DFT results

Compound	Space group	Case	Method	Remark	Result
Dy2O3	Ia-3	Si-for-Dy substitution, site 24d at 0.28 0 0.25	DD-RSH-CAM	4f levels left out	trap level Et − Ev (-3/-2) 6.71 eV; trap depth Ec − Et (-3/-2) 0.20 eV
PdAu2	C2/m	-1.2% uniaxial strain along [010]	EAM (force field)	-	atomic volume 16.2 A^3/atom
Cs3PbHg2Cl9	P-3m1	-	r2SCAN+rVV10	-	atomic volume 31.2 A^3/atom
filled skutterudite Fe4ThP12	-	at 600 K	r²SCAN	-	third-order force as a percentage of the second-order force for classical thermal displacements 16